At the r2SCAN+D3(BJ) level, C12H6Se6 [C2/c, no. 15] (under an applied pressure of 8 GPa) shows a calculated bandgap energy of 0.5 eV.
According to PBEsol, ZrAl2CaO6 [P4/mmm, no. 123] has a calculated bandgap energy of 1.8 eV.
At the r2SCAN level, Hf2N2S [Immm, no. 71] (-2.4% [010] uniaxial strain) shows a calculated bandgap energy of 2.6 eV.
At the r2SCAN level, Ga2InTeSe2 [P3m1, no. 156] (under an applied pressure of 1.5 GPa) shows a calculated bandgap energy of 0.6 eV.